GaInAg2Te4 in I-42m by HSE06 + spin-orbit coupling -> Seebeck coefficient S of the undoped material at room temperature -472 μV/K, Seebeck coefficient S of the undoped material at 600 K -275 μV/K, Seebeck coefficient S of the undoped material at 900 K -200 μV/K